Calculated properties

Heusler Ni2MnSn (Fm-3m) | PET-OMat (a learned potential that was trained on PBE), at its own relaxed structure and not DFT's | unit cell volume (Z = 4): 220.6 Å³